Ca<sub>3</sub>GaN<sub>3</sub> in P6<sub>3</sub>/m, negative charge carriers (e⁻) by HSE06 + spin-orbit coupling → peak τ-scaled power factor σS²/τ at 300 K 2.1 ×10¹⁰ W/(m K² s), peak τ-scaled power factor σS²/τ at 600 K 5.9 ×10¹⁰ W/(m K² s), peak τ-scaled power factor σS²/τ at 900 K 10 ×10¹⁰ W/(m K² s)
H<sub>26</sub>Mg<sub>7</sub>Sr<sub>6</sub> in C2/m, positive charge carriers (holes) by r²SCAN + spin-orbit coupling → peak τ-scaled power factor σS²/τ at 300 K 9.5 ×10¹⁰ W/(m K² s), peak τ-scaled power factor σS²/τ at 600 K 13 ×10¹⁰ W/(m K² s), peak τ-scaled power factor σS²/τ at 900 K 15 ×10¹⁰ W/(m K² s)